crystal & functional & remark & result \\
\hline
P63/mmc V2AlC(0001) on Pnnm FeSe2(001) & r²SCAN+rVV10 & this method failed a lab check: work of separation & work of separation 4.15 J/m² \\
MgH2 (110) [P4_2/mnm] on a MoSe2 (0001) [P6_3/mmc] substrate & r²SCAN+rVV10 & - & work of separation 0.272 J/m²; shortest distance across 2.81 Å; interface dipole 0.0174 eV \\
Al (100) [Fm-3m] on a NdSb (100) [Fm-3m] substrate & r²SCAN+rVV10 & - & work of separation 1.10 J/m²; shortest distance across 2.83 Å; contact potential 0.365 eV \\
SrO (100) [Fm-3m] on a GeTe (11-20) [R3m] substrate & r²SCAN+rVV10 & - & work of separation 0.366 J/m²; shortest distance across 3.47 Å; interface dipole -0.644 eV \\
Ba3In2O6 (001) [I4/mmm] on a Sr3P4 (100) [Fdd2] substrate & r²SCAN+rVV10 & - & work of separation 0.599 J/m²; shortest distance across 1.66 Å; interface dipole -0.495 eV \\
ErAs (100) [Fm-3m] on a RuAl (110) [Pm-3m] substrate & r²SCAN+rVV10 & - & work of separation 2.44 J/m²; shortest distance across 2.55 Å; contact potential -0.75 eV \\
ZnTe (110) [F-43m] on a K3Bi (0001) [P6_3/mmc] substrate & r²SCAN+rVV10 & - & work of separation 0.18 J/m²; shortest distance across 3.34 Å \\
interface between Zn (0001) and diamond-type C (111) & r²SCAN+rVV10 & this method failed its lab check & work of separation 0.61 J/m²; work of adhesion (at most twice the metal's surface energy) 0.61 J/m²; contact angle 87 degrees \\
Pt(111) on ZrSiO4(101) (zircon structure) & r²SCAN+rVV10 & this method failed a lab check: a work of adhesion's change between two substrates & work of separation 1.14 J/m²; work of adhesion (at most twice the metal's surface energy) 1.14 J/m²; contact angle 117 degrees \\
CuCrO2 (1-102) [R-3m] on a LiAlGe (100) [F-43m] substrate & r²SCAN+rVV10 & - & work of separation 1.08 J/m²; shortest distance across 1.81 Å; interface dipole -0.465 eV \\
Bi (01-12) [R-3m] on a ZnF2 (100) [P4_2/mnm] substrate & r²SCAN+rVV10 & this method failed a lab check: work of separation & work of separation 0.31 J/m² \\
Bi3Se4 (0001) [R-3m] on a Pd2B (110) [Pnnm] substrate & r²SCAN+rVV10 & - & work of separation 1.14 J/m²; shortest distance across 2.54 Å; contact potential 0.26 eV \\
Pm-3m ErMg(100) on Aea2 Si2CN4(100) & r²SCAN+rVV10 & this method failed a lab check: work of separation & work of separation 2.38 J/m² \\
AlN (10-10) [P6_3mc] on a SrS (100) [Fm-3m] substrate & r²SCAN+rVV10 & - & work of separation 0.817 J/m²; shortest distance across 2.43 Å; interface dipole 1.23 eV \\
P42/mnm TiO2(100) on P63/mmc SrAgP(10-14), fit 3 & r²SCAN+rVV10 & - & work of separation 0.825 J/m²; shortest distance across 2.30 Å; interface dipole 2.16 eV \\
Pmc21 AlInN2(010) [wurtzite (10-10)] on P3121 Se(10-10) & r²SCAN+rVV10 & - & work of separation 0.99 J/m²; shortest distance across 1.81 Å; interface dipole -0.34 eV \\